Computed values

CrMoO3 (R-3, rhombohedral) | r2SCAN+U | cell volume V (hexagonal axes, 30 atoms): 324.0 Å³
Pd2InF8 (C2/m, monoclinic) | r2SCAN+rVV10 | conventional cell volume: 291.2 Å³ | number of atoms in the cell: 22
Na2SbAsSe4 (C2) | r2SCAN+rVV10 | cell volume V (16 atoms): 411.5 Å³
BaSrZnF6 (I4mm, tetragonal) | r2SCAN | cell volume (18 atoms): 259.0 Å³
LiGdCu2As2 (P-3m1) | r2SCAN | cell volume (Z = 1): 99.42 Å³
CsVO3 (Pbcm, orthorhombic) | r2SCAN+rVV10 | unit-cell volume (20 atoms): 373.0 Å³
OsCu5 (Cmmm) | r2SCAN | unit cell volume (12 atoms): 143.6 Å³
AgHgCl4 (P2_1/c, monoclinic) | r2SCAN+rVV10 | cell volume: 299.5 Å³ | number of atoms in the cell: 12
LaYMn4Si4 (P4/mmm, tetragonal) | r2SCAN | unit-cell volume (Z = 1): 176.6 Å³
SrHfTe3 (Pnma) | r2SCAN+rVV10 | cell volume: 633.2 Å³ | number of atoms in the cell: 20
Hf2SiN4 (Fd-3m, cubic) | AM05 | cell volume V: 638.0 Å³ | number of formula units Z: 8
Mg16S15Cl (I-43m, cubic) | r2SCANh | unit cell volume (64 atoms): 1462 Å³